| Crystal | Symmetry | System | Method | Remark | Lower limit of the stable charge-state range [e] |
|---|---|---|---|---|---|
| bixbyite In2O3 | Ia-3 | indium–oxygen divacancy (V_In–V_O) | HSE06 | shallow levels aren't counted | -1 |
| ZnO | - | N–vacancy defect pair (N_O–V_Zn) | HSE06 | N_O–v_Zn can rearrange into a lower defect; shallow levels aren't counted | -2 |